formula; symmetry; theory; result
BeAcSi; P63/mmc, hexagonal; r2SCAN; net magnetic moment 0.61 μB per formula unit
Fe2NiSi; F-43m; PBE; magnetic moment 4.75 μB per formula unit
AlRb3F7; P4/mbm, tetragonal; r2SCAN; net moment 1.00 μB/formula unit
PtTi3O; I4/mcm, tetragonal; r2SCAN; total magnetic moment per formula unit 1.06 Bohr magnetons
OsRu3Ba11KH24O3F; Pm, monoclinic; r2SCAN; total magnetic moment 0.00 μB per formula unit
Mn2CsSbBr2; P222, orthorhombic; r2SCAN; magnetic moment per formula unit 2.50 μB
ZrAsH; P63/mmc, hexagonal; PBE; total spin moment per formula unit 0.00 μB
IrSiSe; P21/c, monoclinic; r2SCAN; magnetic moment 0.00 μB/formula unit